Calculated properties

Within PET-MAD-S 1.6+D3(BJ) (machine-learned potential), vanadium(V) sulfide (V<sub>2</sub>S<sub>5</sub>) in P2<sub>1</sub>/m is found to have a lowest zone-center optical phonon frequency (negative if imaginary) of 40.45 cm⁻¹.

La<sub>2</sub>PdIrGa<sub>4</sub> in Amm2 was studied in hybrid DFT (HSE06), where its lowest zone-center optical phonon frequency (negative if imaginary) equals 70.73 cm⁻¹.